DFT results

a-In–Si–Se (19 at.% In, 17 at.% Si and 64 at.% Se) by r²SCAN+rVV10 (remark: a learned potential made the glass; its conductivities tend to be high) → Cahill-Watson-Pohl minimum thermal conductivity at room temperature 0.30 W m⁻¹ K⁻¹, high-temperature limit of the Cahill-Pohl minimum thermal conductivity 0.30 W m⁻¹ K⁻¹, longitudinal sound velocity 2.48 km/s, shear wave speed 1.36 km/s
a-Hf-Zr-O (cation ratio Hf:Zr = 54:46) by r²SCAN+rVV10 (remark: a learned potential made the glass) → Cahill-Watson-Pohl minimum thermal conductivity at room temperature 0.98 W m⁻¹ K⁻¹, high-temperature limit of the Cahill-Pohl minimum thermal conductivity 1.1 W m⁻¹ K⁻¹, longitudinal sound velocity 5.23 km/s, shear wave speed 2.71 km/s
amorphous Si50Sr27Al23 oxide by r²SCAN+rVV10 (remark: a learned potential made the glass) → Cahill-Watson-Pohl minimum thermal conductivity at room temperature 0.96 W m⁻¹ K⁻¹, high-temperature limit of the Cahill-Pohl minimum thermal conductivity 1.1 W m⁻¹ K⁻¹, longitudinal sound velocity 5.22 km/s, shear wave speed 3.00 km/s
a-Ge–Sb–Te (23 at.% Ge, 47 at.% Sb and 30 at.% Te) by r²SCAN+rVV10 (remark: a learned potential made the glass; its conductivities tend to be high) → Cahill-Watson-Pohl minimum thermal conductivity at room temperature 0.29 W m⁻¹ K⁻¹, high-temperature limit of the Cahill-Pohl minimum thermal conductivity 0.30 W m⁻¹ K⁻¹, longitudinal sound velocity 2.57 km/s, shear wave speed 1.42 km/s
a-As–Sb–Se (48 at.% As, 14 at.% Sb and 38 at.% Se) by r²SCAN+rVV10 (remark: a learned potential made the glass; its conductivities tend to be high) → Cahill-Watson-Pohl minimum thermal conductivity at room temperature 0.28 W m⁻¹ K⁻¹, high-temperature limit of the Cahill-Pohl minimum thermal conductivity 0.28 W m⁻¹ K⁻¹, longitudinal sound velocity 2.29 km/s, shear wave speed 1.23 km/s
a-La₀.₄Hf₀.₃₃Al₀.₂₇Ox by r²SCAN+rVV10 (remark: a learned potential made the glass) → Cahill-Watson-Pohl minimum thermal conductivity at room temperature 0.87 W m⁻¹ K⁻¹, high-temperature limit of the Cahill-Pohl minimum thermal conductivity 0.97 W m⁻¹ K⁻¹, longitudinal sound velocity 4.90 km/s, shear wave speed 2.57 km/s